DFT results

HSE06 with spin–orbit coupling predicts that electrons as charge carriers in Ga2MgO6Te in No. 15 has a highest power factor over relaxation time (300 K) of 6.5 ×10¹⁰ W/(m K² s), a highest power factor over relaxation time (600 K) of 16 ×10¹⁰ W/(m K² s) and a highest power factor over relaxation time (900 K) of 23 ×10¹⁰ W/(m K² s).
r²SCAN with spin–orbit coupling predicts that holes in the valence band of Bi2CaO4 in No. 74 has a highest power factor over relaxation time (300 K) of 10 ×10¹⁰ W/(m K² s), a highest power factor over relaxation time (600 K) of 21 ×10¹⁰ W/(m K² s) and a highest power factor over relaxation time (900 K) of 28 ×10¹⁰ W/(m K² s).
HSE06 with spin–orbit coupling predicts that holes in the valence band of AsCaFO4Zn in No. 15 has a highest power factor over relaxation time (300 K) of 16 ×10¹⁰ W/(m K² s), a highest power factor over relaxation time (600 K) of 28 ×10¹⁰ W/(m K² s) and a highest power factor over relaxation time (900 K) of 31 ×10¹⁰ W/(m K² s).
r²SCAN with spin–orbit coupling gives electrons as charge carriers in C8N8Ni2W in No. 140 (remark: The undoped crystal's own electrons and holes change the coefficient by 10 μV/K or more up to 10¹⁸ per cm³ at 900 K, and the second set's often at heavier doping and lower temperature too. Those values hang on the gap, and on giving electrons and holes the same relaxation time. r2SCAN usually makes a gap too narrow) a highest power factor over relaxation time (300 K) of 4.0 ×10¹⁰ W/(m K² s).
HSE06 with spin–orbit coupling gives holes in the valence band of lithium hexathiohypodiphosphate in No. 164 a highest power factor over relaxation time (300 K) of 7.9 ×10¹⁰ W/(m K² s), a highest power factor over relaxation time (600 K) of 18 ×10¹⁰ W/(m K² s) and a highest power factor over relaxation time (900 K) of 23 ×10¹⁰ W/(m K² s).
HSE06 with spin–orbit coupling gives holes in the valence band of Al3GaN4 in No. 6 a highest power factor over relaxation time (300 K) of 15 ×10¹⁰ W/(m K² s), a highest power factor over relaxation time (600 K) of 42 ×10¹⁰ W/(m K² s) and a highest power factor over relaxation time (900 K) of 65 ×10¹⁰ W/(m K² s).
HSE06 with spin–orbit coupling gives holes in matlockite-type BaClF in P4/nmm a highest power factor over relaxation time (300 K) of 9.6 ×10¹⁰ W/(m K² s), a highest power factor over relaxation time (600 K) of 22 ×10¹⁰ W/(m K² s) and a highest power factor over relaxation time (900 K) of 27 ×10¹⁰ W/(m K² s).
HSE06 with spin–orbit coupling gives holes in the valence band of Al2Ge2O8Sr in No. 147 (remark: The holes are so heavy that they may hop rather than move in bands, which the calculation assumes) a highest power factor over relaxation time (300 K) of 7.0 ×10¹⁰ W/(m K² s), a highest power factor over relaxation time (600 K) of 7.2 ×10¹⁰ W/(m K² s) and a highest power factor over relaxation time (900 K) of 9.4 ×10¹⁰ W/(m K² s).
r²SCAN with spin–orbit coupling predicts that electrons as charge carriers in InS3Sc in No. 36 has a highest power factor over relaxation time (300 K) of 23 ×10¹⁰ W/(m K² s), a highest power factor over relaxation time (600 K) of 43 ×10¹⁰ W/(m K² s) and a highest power factor over relaxation time (900 K) of 51 ×10¹⁰ W/(m K² s).
r²SCAN with spin–orbit coupling predicts that holes in the valence band of calcium zirconate in No. 161 has a highest power factor over relaxation time (300 K) of 31 ×10¹⁰ W/(m K² s), a highest power factor over relaxation time (600 K) of 35 ×10¹⁰ W/(m K² s) and a highest power factor over relaxation time (900 K) of 37 ×10¹⁰ W/(m K² s).
HSE06 with spin–orbit coupling gives holes in the valence band of BaPtSi in No. 198 a highest power factor over relaxation time (300 K) of 0.64 ×10¹⁰ W/(m K² s), a highest power factor over relaxation time (600 K) of 2.1 ×10¹⁰ W/(m K² s) and a highest power factor over relaxation time (900 K) of 4.7 ×10¹⁰ W/(m K² s).
HSE06 with spin–orbit coupling predicts that holes in the valence band of strontium pyroantimonate weberite has a highest power factor over relaxation time (300 K) of 13 ×10¹⁰ W/(m K² s), a highest power factor over relaxation time (600 K) of 22 ×10¹⁰ W/(m K² s) and a highest power factor over relaxation time (900 K) of 25 ×10¹⁰ W/(m K² s).
r²SCAN with spin–orbit coupling gives holes in the valence band of Bi2Cu2O2SeTe in No. 99 (remark: The undoped crystal's own electrons and holes change the coefficient by 10 μV/K or more up to 10²⁰ per cm³ at 300 K, up to 10²⁰ at 600 K and up to 10²¹ at 900 K, and the second set's often at heavier doping and lower temperature too. Those values, of which some even have their sign reversed, hang on the gap, and on giving electrons and holes the same relaxation time. r2SCAN can close a real gap. HSE06 gives these bands a gap of 0.24 eV) a highest power factor over relaxation time (300 K) of 35 ×10¹⁰ W/(m K² s), a highest power factor over relaxation time (600 K) of 50 ×10¹⁰ W/(m K² s) and a highest power factor over relaxation time (900 K) of 51 ×10¹⁰ W/(m K² s).
HSE06 with spin–orbit coupling gives electrons as charge carriers in Cu2HgS3SiTe in No. 8 a highest power factor over relaxation time (300 K) of 3.4 ×10¹⁰ W/(m K² s), a highest power factor over relaxation time (600 K) of 11 ×10¹⁰ W/(m K² s) and a highest power factor over relaxation time (900 K) of 23 ×10¹⁰ W/(m K² s).
HSE06 with spin–orbit coupling predicts that electrons as charge carriers in B2BiCaGaO7 in No. 35 has a highest power factor over relaxation time (300 K) of 5.7 ×10¹⁰ W/(m K² s), a highest power factor over relaxation time (600 K) of 9.3 ×10¹⁰ W/(m K² s) and a highest power factor over relaxation time (900 K) of 9.0 ×10¹⁰ W/(m K² s).
r²SCAN with spin–orbit coupling gives holes in the valence band of Ba2SSe in No. 166 a highest power factor over relaxation time (300 K) of 23 ×10¹⁰ W/(m K² s), a highest power factor over relaxation time (600 K) of 53 ×10¹⁰ W/(m K² s) and a highest power factor over relaxation time (900 K) of 71 ×10¹⁰ W/(m K² s).
r²SCAN with spin–orbit coupling gives electrons as charge carriers in BaNi2S4 in No. 11 (remark: The undoped crystal's own electrons and holes change the coefficient by 10 μV/K or more up to 10¹⁸ per cm³ at 600 K and up to 10¹⁹ at 900 K, and the second set's often at heavier doping and lower temperature too. Those values hang on the gap, and on giving electrons and holes the same relaxation time. r2SCAN usually makes a gap too narrow. HSE06 gives these bands a gap of 1.95 eV) a highest power factor over relaxation time (300 K) of 10 ×10¹⁰ W/(m K² s), a highest power factor over relaxation time (600 K) of 21 ×10¹⁰ W/(m K² s) and a highest power factor over relaxation time (900 K) of 29 ×10¹⁰ W/(m K² s).
r²SCAN with spin–orbit coupling gives electrons as charge carriers in La2O4Sr in No. 63 a highest power factor over relaxation time (300 K) of 4.5 ×10¹⁰ W/(m K² s), a highest power factor over relaxation time (600 K) of 12 ×10¹⁰ W/(m K² s) and a highest power factor over relaxation time (900 K) of 21 ×10¹⁰ W/(m K² s).
r²SCAN with spin–orbit coupling predicts that holes in the valence band of magnesium orthotellurate in No. 148 (remark: The holes are so heavy that they may hop rather than move in bands, which the calculation assumes) has a highest power factor over relaxation time (300 K) of 14 ×10¹⁰ W/(m K² s), a highest power factor over relaxation time (600 K) of 18 ×10¹⁰ W/(m K² s) and a highest power factor over relaxation time (900 K) of 19 ×10¹⁰ W/(m K² s).
r²SCAN with spin–orbit coupling gives holes in the valence band of SSb2Se2 in No. 160 (remark: The undoped crystal's own electrons and holes change the coefficient by 10 μV/K or more up to 10¹⁸ per cm³ at 600 K and up to 10¹⁹ at 900 K, and the second set's often at heavier doping and lower temperature too. Those values hang on the gap, and on giving electrons and holes the same relaxation time. r2SCAN usually makes a gap too narrow. HSE06 gives these bands a gap of 0.55 eV) a highest power factor over relaxation time (300 K) of 26 ×10¹⁰ W/(m K² s), a highest power factor over relaxation time (600 K) of 61 ×10¹⁰ W/(m K² s) and a highest power factor over relaxation time (900 K) of 89 ×10¹⁰ W/(m K² s).
r²SCAN with spin–orbit coupling predicts that holes in the valence band of AlB2LaO6 in No. 148 has a highest power factor over relaxation time (300 K) of 29 ×10¹⁰ W/(m K² s), a highest power factor over relaxation time (600 K) of 29 ×10¹⁰ W/(m K² s) and a highest power factor over relaxation time (900 K) of 26 ×10¹⁰ W/(m K² s).
HSE06 with spin–orbit coupling predicts that holes in the valence band of strontium tungstate in No. 125 has a highest power factor over relaxation time (300 K) of 32 ×10¹⁰ W/(m K² s), a highest power factor over relaxation time (600 K) of 46 ×10¹⁰ W/(m K² s) and a highest power factor over relaxation time (900 K) of 49 ×10¹⁰ W/(m K² s).
HSE06 with spin–orbit coupling predicts that holes in the valence band of BaO5Sr4 in No. 12 has a highest power factor over relaxation time (300 K) of 20 ×10¹⁰ W/(m K² s), a highest power factor over relaxation time (600 K) of 27 ×10¹⁰ W/(m K² s) and a highest power factor over relaxation time (900 K) of 27 ×10¹⁰ W/(m K² s).
HSE06 with spin–orbit coupling gives holes in the valence band of BeSe2Zn in No. 31 a highest power factor over relaxation time (300 K) of 4.1 ×10¹⁰ W/(m K² s), a highest power factor over relaxation time (600 K) of 14 ×10¹⁰ W/(m K² s) and a highest power factor over relaxation time (900 K) of 26 ×10¹⁰ W/(m K² s).
r²SCAN with spin–orbit coupling predicts that electrons as charge carriers in GaLa3O6 in No. 36 has a highest power factor over relaxation time (300 K) of 3.0 ×10¹⁰ W/(m K² s), a highest power factor over relaxation time (600 K) of 6.9 ×10¹⁰ W/(m K² s) and a highest power factor over relaxation time (900 K) of 9.6 ×10¹⁰ W/(m K² s).
HSE06 with spin–orbit coupling gives electrons as charge carriers in Ba2BrP7 in No. 11 a highest power factor over relaxation time (300 K) of 8.7 ×10¹⁰ W/(m K² s), a highest power factor over relaxation time (600 K) of 23 ×10¹⁰ W/(m K² s) and a highest power factor over relaxation time (900 K) of 32 ×10¹⁰ W/(m K² s).
HSE06 with spin–orbit coupling predicts that holes in the valence band of high tridymite (silica) has a highest power factor over relaxation time (300 K) of 37 ×10¹⁰ W/(m K² s), a highest power factor over relaxation time (600 K) of 58 ×10¹⁰ W/(m K² s) and a highest power factor over relaxation time (900 K) of 67 ×10¹⁰ W/(m K² s).
HSE06 with spin–orbit coupling predicts that holes in SrLaAlO4 in I4mm has a highest power factor over relaxation time (300 K) of 27 ×10¹⁰ W/(m K² s), a highest power factor over relaxation time (600 K) of 51 ×10¹⁰ W/(m K² s) and a highest power factor over relaxation time (900 K) of 63 ×10¹⁰ W/(m K² s).
r²SCAN with spin–orbit coupling predicts that holes in the valence band of O6ScTaZr in No. 102 has a highest power factor over relaxation time (300 K) of 5.9 ×10¹⁰ W/(m K² s), a highest power factor over relaxation time (600 K) of 15 ×10¹⁰ W/(m K² s) and a highest power factor over relaxation time (900 K) of 26 ×10¹⁰ W/(m K² s).
HSE06 with spin–orbit coupling gives electrons as charge carriers in potassium permanganate in No. 62 (remark: The electrons are so heavy that they may hop rather than move in bands, which the calculation assumes) a highest power factor over relaxation time (300 K) of 14 ×10¹⁰ W/(m K² s), a highest power factor over relaxation time (600 K) of 16 ×10¹⁰ W/(m K² s) and a highest power factor over relaxation time (900 K) of 14 ×10¹⁰ W/(m K² s).
r²SCAN with spin–orbit coupling predicts that holes in the valence band of Bi2Ca2Se5 in No. 164 (remark: The undoped crystal's own electrons and holes change the coefficient by 10 μV/K or more up to 10¹⁸ per cm³ at 600 K and up to 10¹⁹ at 900 K, and the second set's often at heavier doping and lower temperature too. Those values, of which some even have their sign reversed, hang on the gap, and on giving electrons and holes the same relaxation time. r2SCAN usually makes a gap too narrow. HSE06 gives these bands a gap of 0.72 eV) has a highest power factor over relaxation time (300 K) of 2.5 ×10¹⁰ W/(m K² s) and a highest power factor over relaxation time (600 K) of 4.7 ×10¹⁰ W/(m K² s).
HSE06 with spin–orbit coupling predicts that electrons as charge carriers in potassium cadmium trichloride in No. 62 has a highest power factor over relaxation time (300 K) of 2.6 ×10¹⁰ W/(m K² s), a highest power factor over relaxation time (600 K) of 7.3 ×10¹⁰ W/(m K² s) and a highest power factor over relaxation time (900 K) of 12 ×10¹⁰ W/(m K² s).